(001)-oriented Al4MgO7 surface [C2/c], outermost layer O, subsurface 2 O; DFT (r2SCAN); surface formation energy 1.37 J/m2
(110)-oriented Cu8Si surface [I4/mmm]; r2SCAN+rVV10; surface formation energy 1.95 J/m2
(001)-oriented kyanite-type Al2GeO5 surface, outermost layer 2 O, subsurface Al; DFT (r2SCAN); surface formation energy 1.20 J/m2
(010)-oriented NpCuKS3 surface [Cmcm], outermost layer K, subsurface 2 S; DFT (r2SCAN); surface formation energy 0.35 J/m2
(010)-oriented ordered In0.8Al0.2P0.4As0.6 surface [Cm], 8.4-Å-thick slab; DFT (PBEsol); surface formation energy 0.64 J/m2
(110)-oriented GaAgTeSe surface [Cc]; r2SCAN+rVV10; surface formation energy 0.44 J/m2
(010)-oriented AgLa2F8 surface [C2/m], outermost layer F, subsurface La; DFT (r2SCAN); surface formation energy 0.48 J/m2
(110)-oriented AgRhTi4 surface [P4/mmm], 8.5-Å-thick slab; DFT (PBEsol); surface formation energy 2.18 J/m2